We ran DFT (r2SCAN) on hexagonal NiLaP [No. 194] and found that its enthalpy of formation is -1.3 eV per atom. We ran PET-MAD-S 1.6 (machine-learned potential) on InScAl2N4 [I-4] and found that its lowest zone-center optical phonon frequency (negative if imaginary) is 192.4 1/cm, its lattice thermal conductivity (κ_xx + κ_yy + κ_zz)/3 at 300 K is 36.97 W/(m·K), its phonon thermal conductivity κ_ph in the plane normal to c at 300 K is 39.65 W/(m·K), its κ_ph ∥ c at 300 K is 31.62 W/(m·K) and its average lattice thermal conductivity of the isotopically pure crystal at 300 K is 37.08 W/(m·K). When orthorhombic CuIrW2 [No. 25] is calculated with DFT (PBEsol) (remark: without LO-TO splitting), the maximum zone-center phonon frequency (no LO-TO splitting) is 230 1/cm. When rhombohedral Hf3BaP4 [No. 166] is calculated with DFT (r2SCAN), the ρ_calc is 7.94 g/cm3, the energy relative to the most stable decomposition products is 41 meV/atom, the energy of cohesion is 5.68 eV per atom and the Fermi-level density of states is 0.25 per eV per atom. When rhombohedral K4H2O [No. 166] is calculated with hybrid DFT (HSE06), the total magnetic moment per atom is 0.0 Bohr magnetons per atom. When BaErCu3Zn [P3m1] is calculated with DFT (r2SCAN) (remark: 4f levels left out), the calculated E_g is 0.0 eV. We ran DFT (r2SCAN) on tetragonal CoThSi [No. 109] and found that its bulk modulus B_0 is 122 GPa. We ran DFT (PBEsol) on tetragonal AgZr2 [No. 139] (ε_biax = +0.75% in the (001) plane) and found that its ρ(300 K) is 26 uOhm cm. We ran hybrid DFT (HSE06) on Na2O [Fm-3m] (-2% uniaxial strain along [001]) and found that its calculated smallest direct gap is 3.440 eV. We ran DFT (PBEsol) on trigonal TiHf2C3 [No. 164] and found that its DOS within ~0.2 eV of E_F is 0.147 states/eV per atom, its modulus of rigidity (Hill average) is 183.5 GPa, its E_VRH is 442.7 GPa, its elastic stiffness constant C11 is 491.4 GPa, its elastic stiffness constant C12 is 125.5 GPa and its elastic stiffness constant C13 is 138.3 GPa. We ran r²SCAN+rVV10, averaged at 300 K on CaPb2P2 [P63/mmc] and found that its avg. m_h* is 0.24 mₑ. When OsSe2 [Pa-3] is calculated with DFT (PBEsol) (remark: without LO-TO splitting), the maximum zone-center phonon frequency (no LO-TO splitting) is 276 1/cm. When monoclinic RuSnS [No. 14] is calculated with DFT (PBE), the ρ_calc is 7.23 g/cm3, the energy relative to the most stable decomposition products is 67 meV/atom, the energy of cohesion is 4.63 eV per atom and the Fermi-level density of states is 0.46 per eV per atom. We ran DFT (r2SCAN) on orthorhombic Ag2CaGeS4 [No. 23] and found that its ρ_calc is 4.33 g/cm3, its energy relative to the most stable decomposition products is 33 meV/atom and its energy of cohesion is 3.76 eV per atom. When orthorhombic Pd2CuNa6O6 [No. 71] is calculated with DFT (r2SCAN) (remark: the magnetic order is undecided), the maximum on-site magnetic moment is 0.60 Bohr magnetons, the saturation magnetisation μ_0M_s is 0.06 T and the energy of the lowest non-ferromagnetic order relative to the ferromagnetic state is 0.0 meV per magnetic atom. We ran r²SCAN+rVV10 on trigonal Sc2CI2 [No. 164] and found that its total magnetic moment per atom is 0.0 Bohr magnetons per atom.